First-principles data

wurtzite aluminum nitride, Zr(Al)–Zn(Al) center by HSE06 (remark: shallow levels aren't counted) → maximum stable charge 1 e, minimum stable defect charge q -1 e
4H-silicon carbide (P6₃mc), P(Si)–Cl(C) center by HSE06 (remark: Cl_C–P_Si(+4) may not be converged; shallow levels aren't counted) → maximum stable charge 4 e
zinc-blende gallium phosphide, V(Ga)–Mg(Ga) center by HSE06 (remark: Mg_Ga–v_Ga(0) can rearrange into a lower defect; Mg_Ga–v_Ga can rearrange into a lower defect; shallow levels aren't counted) → maximum stable charge 0 e
monoclinic zirconium dioxide (P2₁/c), Nb(Zr)–Mg(Zr) center by HSE06 (remark: the host may rearrange around Mg_Zr–Nb_Zr(+2); shallow levels aren't counted) → maximum stable charge 2 e
beta-silicon nitride (P6₃/m), P(Si)–Mg(Si) center by HSE06 (remark: shallow levels aren't counted) → maximum stable charge 1 e, minimum stable defect charge q -3 e
wurtzite gallium nitride (P6₃mc), P(N) defect by HSE06 (remark: shallow levels aren't counted) → maximum stable charge 1 e, minimum stable defect charge q 0 e
α-quartz SiO2 (P3221), C on Si's site next to a vacancy of Si by HSE06 (remark: C_Si–v_Si(0) may not be converged; C_Si–v_Si can rearrange into a lower defect; shallow levels aren't counted) → maximum stable charge 0 e
diamond-cubic germanium (Fd3̄m), C(Ge)–As(Ge) center by HSE06 (remark: shallow levels aren't counted) → maximum stable charge 1 e, minimum stable defect charge q -1 e